| compound | symmetry | case | theory | remark | result |
|---|---|---|---|---|---|
| BaAl2Hf2O8 | P-3 | - | LDA+U | - | average electron effective mass 0.50 m_0 |
| Tl2Cr3O12 | Pbcn | - | r2SCAN | - | principal EFG component V_zz at the Tl site -4.71 ×10²¹ V/m²; Tl quadrupolar asymmetry parameter η_Q 0.51 |
| Ca2MgZn | P4/mmm | - | r2SCAN | - | rigidity modulus 18.7 GPa; modulus of elasticity in tension 46.4 GPa; Poisson's ratio σ 0.24; crystal density 2.54 g/cm³; bulk modulus of elasticity 30.1 GPa; universal anisotropy 2.0 |
| Cd2As3I | C2/c | holes | HSE06+SOC | - | peak relaxation-time-normalized power factor at 300 K 14 ×10¹⁰ W/(m K² s); peak relaxation-time-normalized power factor at 600 K 32 ×10¹⁰ W/(m K² s); peak relaxation-time-normalized power factor at 900 K 42 ×10¹⁰ W/(m K² s) |
| BaMoO3(SeO3) | P2_1/c | - | r2SCAN | - | rigidity modulus 27.5 GPa; modulus of elasticity in tension 71.3 GPa; Poisson's ratio σ 0.29; crystal density 5.06 g/cm³; bulk modulus of elasticity 56.7 GPa; universal anisotropy 0.40 |
| D019 MoCo3 | P63/mmc | - | r2SCAN | - | lowest zone-center optical phonon frequency (negative if imaginary) 130.1 cm⁻¹ |
| kyanite (Al2SiO5) | - | V_Al, site 2i at 0.04 0.32 0.3 | r²SCAN with HSE06 band edges | further charges may be stable | number of unpaired electrons in the -2 charge state 1; number of unpaired electrons in the -3 charge state 0.00 |
| Sc2WC2 | C2/c | - | r2SCAN | - | crystal density 7.07 g/cm³; decomposition energy (negative if stable) -37 meV/atom; atomization energy per atom 6.82 eV atom⁻¹; electronic density of states at the Fermi level N(E_F) 0.39 per eV per atom |
| CaMg6Sc | P-6m2 | - | PET-OMat-S (machine-learned potential) | - | formation energy per atom 0.0 eV atom⁻¹ |
| Ag8Sb5As3S16 | P1 | - | r2SCAN | - | r²SCAN bandgap excluding SOC 1.29 eV |
| HgBe3S2Se2 | Pmm2 | +1.6% biaxial strain in the (001) plane, other dimensions held | PBEsol | - | E(ε) − E(0) 4.670 meV/atom; direction-averaged in-plane stress σ_ip (positive for tension) 2.527 GPa |
| ZnCoO(PO4) | P-1 | - | r²SCAN+U | - | mean Zn Bader volume 9.6 Å³; mean Co Bader volume 7.9 Å³; mean P Bader volume 2.8 Å³; mean O Bader volume 13.3 Å³ |
| HfTa3N6 | P2_1/m | - | r2SCAN | - | interband part of Im ε(ω) at a photon energy of 0.5 eV 20; interband part of Im ε(ω) at a photon energy of 0.75 eV 13; interband part of Im ε(ω) at a photon energy of 1 eV 7.9; interband part of Im ε(ω) at a photon energy of 1.25 eV 7.6; interband part of Im ε(ω) at a photon energy of 1.5 eV 5.5; interband part of Im ε(ω) at a photon energy of 2 eV 3.6 |
| SrTh2B2O8 | R-3m | - | r²SCAN+rVV10 | - | volume per atom 11 Å³ per atom |
| Sr2Cr3As2O2 | I4/mmm | spins alternating (100) planes | r2SCAN | doubtful: it includes the strain energy of another functional's geometry | energy relative to the FM-initialized state -221.0 meV per Cr atom |
| Zr6RuSi2 | P-62m | - | r2SCAN | - | interband part of Im ε(ω) at a photon energy of 0.5 eV 93; interband part of Im ε(ω) at a photon energy of 0.75 eV 60; interband part of Im ε(ω) at a photon energy of 1 eV 41; interband part of Im ε(ω) at a photon energy of 1.25 eV 29; interband part of Im ε(ω) at a photon energy of 1.5 eV 26; interband part of Im ε(ω) at a photon energy of 2 eV 18 |
| LiNbIrTl | F-43m | - | BLYP | - | hole eff. mass (directional harmonic avg.) 0.259 m_0; Hill-averaged shear modulus G_H 33.17 GPa; VRH-averaged elastic modulus E 91.85 GPa; C11 166.3 GPa; C12 115.5 GPa |
| Ag6AtCl5 | C2/m | - | r2SCAN | - | effective mass of holes at an angle of 10° to [101] 0.65 m_0; effective mass of holes at an angle of 10° to [10−1] 0.86 m_0; hole effective mass along [010] 2.3 m_0 |
| AgMoO2(PO4) | P2_1/c | - | r2SCAN | - | C46 0.4 GPa |
| NbWMn4 | P-3m1 | - | r²SCAN+SOC | - | volume per atom 13 Å³ per atom |
| RuOs2Ir | Amm2 | - | r2SCAN | - | net magnetization 0.0 μB per atom |
| ZnZrF6 (zinc hexafluorozirconate) | R-3 | - | PET-OMAD-S (machine-learned potential) | - | volume per atom 16 Å³ per atom |
| Y2FeGa | P4/mmm | - | r2SCAN | - | principal EFG component V_zz at the Y site -0.64 ×10²¹ V/m²; Y quadrupolar asymmetry parameter η_Q 0.00; principal EFG component V_zz at the Fe site -7.47 ×10²¹ V/m²; Fe quadrupolar asymmetry parameter η_Q 0.00; principal EFG component V_zz at the Ga site -4.64 ×10²¹ V/m²; Ga quadrupolar asymmetry parameter η_Q 0.00 |
| Sc4Pt5In | P4/mmm | (101) surface, ScPt-terminated, with ScPt, ScPt and PtIn beneath | r2SCAN | - | work function Φ 3.9 eV |